First-principles data

- tetragonal MgF$_2$(100)/cubic CaO(100) heterointerface: r2SCAN+rVV10 with HSE06 band edges valence band discontinuity ΔE$_v$ (positive if higher in MgF$_2$) -5.81 eV, conduction band discontinuity ΔE$_c$ (positive if higher in MgF$_2$) -1.49 eV
- P63/mmc MoS2(0001) on F-43m AlSb(111)B: r2SCAN+rVV10 with HSE06 band edges valence band discontinuity ΔE$_v$ (positive if higher in MoS$_2$) -0.85 eV, conduction band discontinuity ΔE$_c$ (positive if higher in MoS$_2$) -0.95 eV